Simulation summary

| crystal | symmetry | case | method | largest Pb–ligand distance in the first coordination shell [angstrom] |
|---|---|---|---|---|
| Pb3SnS2Se2 | Pmm2 | +0.5% uniaxial strain along [100] | HSE06 | 3.182 |